Simulation summary

B4PBiSb2 (R3m, rhombohedral) by PET-MAD-S 1.6 (machine-learned potential) => cell volume V (hexagonal axes) 408.1 Å³, number of atoms in the cell 24
Zn7S2Te5 (R3m, rhombohedral) by DFT-LDA => cell volume V (hexagonal axes, 42 atoms) 1042 Å³, volume per atom 24.80 Å³
hcp Cd by DFT (r2SCAN) (remark: doubtful: it relaxed to a cell whose proportions differ from the given one's by over 8%) => cell volume V (2 atoms) 43.89 Å³, volume per atom 21.94 Å³
Co3Ga2Sn2 (R-3m, rhombohedral) by PET-OMat-S (machine-learned potential) => cell volume V (hexagonal axes, 21 atoms) 320.0 Å³, volume per atom 15.24 Å³
PtCu3 (Pm-3m) by DFT (r2SCAN) => cell volume V 50.03 Å³, number of formula units Z 1
Ti2GaN (P63/mmc) by DFT (r2SCAN) => cell volume V (Z = 2) 103.1 Å³
Na6S5O (P31m, trigonal) by BLYP => cell volume V 281.4 Å³, number of formula units Z 1, volume per atom 23.45 Å³
ZrO2 (Pca2_1, orthorhombic) by PET-OMat-S (machine-learned potential) => cell volume V 139.2 Å³, number of atoms in the cell 12
BaPt2In2 (I4/mmm, tetragonal) by SevenNet-0 (machine-learned potential) => cell volume V (10 atoms) 250.2 Å³
η-Mn3N2 by DFT (r2SCAN) => cell volume V 105.8 Å³, number of formula units Z 2
Mo2N (R-3m) by HISS => cell volume V (hexagonal axes, 9 atoms) 104.3 Å³, volume per atom 11.59 Å³
CaSi2H4I2 (C2/m, monoclinic) by r2SCAN+rVV10 => cell volume V (Z = 2) 385.4 Å³
ZrTiH2 (Pmmm, orthorhombic) by RPBE => cell volume V 47.28 Å³, number of formula units Z 1
anti-CdI2-type Ta2C by hybrid DFT (HSE06) => cell volume V (Z = 1) 41.21 Å³
Ca2Ag2STeF2 (P4mm, tetragonal) by rev-vdW-DF2 => cell volume V 149.9 Å³, number of formula units Z 1, volume per atom 18.73 Å³
GeSn2N4 (P2_1/m, monoclinic) by DFT (PBEsol) => cell volume V (Z = 2) 212.1 Å³
VPd (Pnma, orthorhombic) by DFT (r2SCAN) => cell volume V (Z = 8) 223.1 Å³
Ba6AuBi2I3 (C2/m, monoclinic) by r2SCAN+rVV10 => cell volume V (24 atoms) 1066 Å³
Hf2Nb2B3 (C2/m, monoclinic) by PET-MAD-S 1.6 (machine-learned potential) => cell volume V 206.3 Å³, number of formula units Z 2
BaSr7Sn16 (Pm) by hybrid DFT (HSE06) => cell volume V (24 atoms) 812.8 Å³
Ta3RhPt2 (P4/mmm, tetragonal) by DFT (r2SCAN) => cell volume V (Z = 1) 95.70 Å³
MgPd2Cu (P4/mmm, tetragonal) by DFT (r2SCAN) => cell volume V (Z = 1) 57.22 Å³, volume per atom 14.30 Å³
Re2S3Te (Imm2, orthorhombic) by PBE+D3(BJ) => cell volume V 460.1 Å³, number of formula units Z 4
Sr3Ag2Sn2P4 (P-3m1, trigonal) by DFT (r2SCAN) => cell volume V (Z = 1) 271.8 Å³
Sr2CuTaO6 (I4/m, tetragonal) by r2SCAN+U => cell volume V (20 atoms) 244.0 Å³
4H-SiC (P6_3mc, hexagonal) by DFT (PBEsol) => cell volume V (8 atoms) 82.67 Å³
NbV2Al (P4/mmm, tetragonal) by DFT (r2SCAN) => cell volume V (4 atoms) 62.08 Å³
VRh2Ga (I4/mmm, tetragonal) by r2SCAN+D3(BJ)-ATM => cell volume V (8 atoms) 107.9 Å³, volume per atom 13.48 Å³
V3Se (Pm-3n, cubic) by DFT (PBEsol) => cell volume V (Z = 2) 101.8 Å³, volume per atom 12.72 Å³
Hf2SbN2 (P-3m1, trigonal) by DFT (r2SCAN) => cell volume V (Z = 1) 82.15 Å³
L12 LaPb3 (Pm-3m, cubic) by DFT (PBE) => cell volume V (Z = 1) 123.2 Å³
WTaPd4 (P4/mmm) by PET-OMAD-S (machine-learned potential) => cell volume V (6 atoms) 90.74 Å³, volume per atom 15.12 Å³